Simulation summary

PBEsol+DMFT run on CsMnVF6 (space group No. 163) finished: largest screened d-shell local moment in the paramagnetic phase = 4.916 Bohr magnetons, maximum instantaneous local moment of a d shell = 4.924 Bohr magnetons
PBEsol+DMFT run on L21 FeCo2Ga finished: largest screened d-shell local moment in the paramagnetic phase = 2.601 Bohr magnetons, maximum instantaneous local moment of a d shell = 2.802 Bohr magnetons
PBEsol+DMFT run on K2MnCl4Br2 (space group No. 139), +2.4% uniaxial strain along [001], other dimensions held finished: largest screened d-shell local moment in the paramagnetic phase = 3.262 Bohr magnetons, maximum instantaneous local moment of a d shell = 3.474 Bohr magnetons
PBEsol+DMFT run on MnNiPdSe6 (space group No. 149) (remark: not the ground state) finished: largest screened d-shell local moment in the paramagnetic phase = 3.124 Bohr magnetons, maximum instantaneous local moment of a d shell = 3.371 Bohr magnetons
PBEsol+DMFT run on La8Rh3Co (space group No. 166) finished: largest screened d-shell local moment in the paramagnetic phase = 0.039 Bohr magnetons, maximum instantaneous local moment of a d shell = 1.393 Bohr magnetons
PBEsol+DMFT run on CrSi4P4 (space group P1), neutral P vacancy (site 3 of 4), 36-atom cell finished: largest screened d-shell local moment in the paramagnetic phase = 2.997 Bohr magnetons, maximum instantaneous local moment of a d shell = 3.288 Bohr magnetons
PBEsol+DMFT run on Ag2CrInO4 (space group No. 12) (remark: not the ground state) finished: largest screened d-shell local moment in the paramagnetic phase = 2.949 Bohr magnetons, maximum instantaneous local moment of a d shell = 3.082 Bohr magnetons
PBEsol+DMFT run on BiVF6 (space group No. 148) finished: largest screened d-shell local moment in the paramagnetic phase = 1.966 Bohr magnetons, maximum instantaneous local moment of a d shell = 2.079 Bohr magnetons
PBEsol+DMFT run on VCo (space group Pm-3m), +1.5% uniaxial strain along [111] finished: largest screened d-shell local moment in the paramagnetic phase = 0.762 Bohr magnetons, maximum instantaneous local moment of a d shell = 1.964 Bohr magnetons, quasiparticle mass enhancement 1/Z = 2.098
PBEsol+DMFT run on Nb7S12 (space group C2/m), sheet, 2 layers finished: largest screened d-shell local moment in the paramagnetic phase = 0.810 Bohr magnetons, maximum instantaneous local moment of a d shell = 1.793 Bohr magnetons, quasiparticle mass enhancement 1/Z = 1.532
PBEsol+DMFT run on Cr2Se2ClI (space group No. 25) finished: largest screened d-shell local moment in the paramagnetic phase = 3.257 Bohr magnetons, maximum instantaneous local moment of a d shell = 3.459 Bohr magnetons
PBEsol+DMFT run on W2V2S7Se (space group No. 8), neutral vacancy on the W sublattice (v_W) (next to 5 S and 1 Se), 24-atom cell finished: largest screened d-shell local moment in the paramagnetic phase = 0.484 Bohr magnetons, maximum instantaneous local moment of a d shell = 1.816 Bohr magnetons
PBEsol+DMFT run on Ti3Ag3Au (space group No. 63), Cmcm order with 44% unlike pairs finished: largest screened d-shell local moment in the paramagnetic phase = 0.566 Bohr magnetons, maximum instantaneous local moment of a d shell = 1.752 Bohr magnetons, quasiparticle mass enhancement 1/Z = 1.489
PBEsol+DMFT run on MnCo2Ga3 (space group No. 123), neutral Co-on-Mn antisite defect (Co_Mn), 24-atom cell finished: largest screened d-shell local moment in the paramagnetic phase = 2.857 Bohr magnetons, maximum instantaneous local moment of a d shell = 3.166 Bohr magnetons
PBEsol+DMFT run on TiVO4 (space group No. 12) finished: largest screened d-shell local moment in the paramagnetic phase = 0.971 Bohr magnetons, maximum instantaneous local moment of a d shell = 1.577 Bohr magnetons
PBEsol+DMFT run on Cu3AsSe4 (space group No. 121), substitutional Cr on the As site (Cr_As), 1 in 4 finished: largest screened d-shell local moment in the paramagnetic phase = 3.085 Bohr magnetons, maximum instantaneous local moment of a d shell = 3.414 Bohr magnetons